Calculated properties

Ag$_{2}$TeF$_{6}$ [#136], electron carriers | r2SCAN + spin-orbit coupling | Seebeck coefficient α for a doping density of 1e+18/cm³ at 600 K -755 μV/K | Seebeck coefficient α for a doping density of 1e+19/cm³ at 600 K -557 μV/K | Seebeck coefficient α for a doping density of 1e+20/cm³ at 600 K -358 μV/K | Seebeck coefficient α for a doping density of 1e+21/cm³ at 600 K -162 μV/K
Sr$_{2}$PdO$_{3}$ [#71], electron carriers | HSE06 + spin-orbit coupling | Seebeck coefficient α for a doping density of 1e+18/cm³ at 600 K -672 μV/K | Seebeck coefficient α for a doping density of 1e+19/cm³ at 600 K -473 μV/K | Seebeck coefficient α for a doping density of 1e+20/cm³ at 600 K -276 μV/K | Seebeck coefficient α for a doping density of 1e+21/cm³ at 600 K -88 μV/K
C$_{4}$H$_{5}$LiO$_{2}$ [#15], p-type carriers | r2SCAN + spin-orbit coupling | Seebeck coefficient α for a doping density of 1e+18/cm³ at 600 K 688 μV/K | Seebeck coefficient α for a doping density of 1e+19/cm³ at 600 K 490 μV/K | Seebeck coefficient α for a doping density of 1e+20/cm³ at 600 K 293 μV/K
BYF (BaY$_{2}$F$_{8}$) [#12], electron carriers | HSE06 + spin-orbit coupling | Seebeck coefficient α for a doping density of 1e+18/cm³ at 600 K -613 μV/K | Seebeck coefficient α for a doping density of 1e+19/cm³ at 600 K -417 μV/K | Seebeck coefficient α for a doping density of 1e+20/cm³ at 600 K -234 μV/K | Seebeck coefficient α for a doping density of 1e+21/cm³ at 600 K -112 μV/K